Simulation summary

The Hᵢ defect in orthorhombic LaAlO₃ (space group Cmcm, #63) (in the growth that favours it most) was studied in r2SCAN with HSE06 band edges, where its E_f(q = +1, E_F = E_VBM) equals -2.09 eV, its E_f(q = 0, E_F = E_VBM) equals 2.86 eV and its E_f(q = -1, E_F = E_VBM) equals 5.83 eV. Within r2SCAN with HSE06 band edges, the Nᵢ defect in monoclinic Hf₃N₄ (space group C2/m, #12) (in the growth that favours it most) (remark: further charges may be stable) is found to have an E_f(q = +1, E_F = E_VBM) of 2.54 eV, an E_f(q = 0, E_F = E_VBM) of 3.46 eV, an E_f(q = -1, E_F = E_VBM) of 5.29 eV and an E_f(q = -2, E_F = E_VBM) of 7.58 eV. The Biᵢ defect in rhombohedral Bi₃ScO₆ (space group R-3, #148) (in the growth that favours it most) was studied in r2SCAN with HSE06 band edges (remark: further charges may be stable), where its E_f(q = +3, E_F = E_VBM) equals -2.26 eV, its E_f(q = +1, E_F = E_VBM) equals 1.17 eV, its E_f(q = 0, E_F = E_VBM) equals 3.85 eV and its E_f(q = -1, E_F = E_VBM) equals 5.73 eV. The Liᵢ defect in c-BN (in the growth that favours it most) was studied in r2SCAN with HSE06 band edges, where its E_f(q = 0, E_F = E_VBM) equals 7.72 eV.